Simulation summary

| crystal | symmetry | system | functional | result |
|---|---|---|---|---|
| M'-type TbTaO4 | - | CB electrons | HSE06 hybrid DFT | Seebeck coefficient (1e+18 cm⁻³ doping, 900 K) -764 μV/K; Seebeck coefficient (1e+19 cm⁻³ doping, 900 K) -566 μV/K; Seebeck coefficient (1e+20 cm⁻³ doping, 900 K) -368 μV/K; Seebeck coefficient (1e+21 cm⁻³ doping, 900 K) -180 μV/K |
| ordered Hf0.5Zr0.5O2 | Pc, monoclinic | W–vacancy defect pair (W_Hf–Vac_O), chemically ordered alloy | HSE06 hybrid DFT | trap level E_t − E_v (4+/3+) 2.99 eV; trap depth E_c − E_t (4+/3+) 2.59 eV; trap level E_t − E_v (3+/2+) 3.24 eV; trap depth E_c − E_t (3+/2+) 2.34 eV; trap level E_t − E_v (2+/1+) 3.39 eV; trap depth E_c − E_t (2+/1+) 2.20 eV |
| triclinic CuTeF6 | P-1, triclinic | - | r2SCAN meta-GGA | mean atomic volume 14.4 A^3/atom |
| EuC6 | P63/mmc | - | r2SCAN meta-GGA | formation energy -0.11 eV/atom |
| monoclinic Ca2PtAs2 | C2/m, monoclinic | - | r2SCAN meta-GGA | free-carrier plasma energy without interband screening 2.28 eV; minimum unscreened plasma energy over polarizations 1.68 eV; lowest plasmon frequency 14.83 eV; solar absorptivity of the opaque material 60 %; visible light transmittance of a 10 nm film 36 %; bandwidth of hyperbolic dispersion 0.00 eV |
| orthorhombic HfScRu | Pmma, orthorhombic | 2/2 SL | r2SCAN meta-GGA | calculated density 9.506 g cm⁻³; mean nearest-neighbour distance 2.794 Å; a-axis length 4.586 Å; lattice parameter b 10.75 Å; lattice parameter c 9.203 Å; mean Hf–neighbor distance (8 nearest neighbors) 2.950 Å |
| tetragonal CaIrPdSn2 | P4/nmm, tetragonal | - | r2SCAN meta-GGA | magnitude of C_Q(Pd) 103 MHz; highest nuclear quadrupole resonance frequency of palladium 30.9 MHz |
| Rb2GeF6 | P63mc | - | r2SCAN meta-GGA | electron effective mass 0.62 m₀ |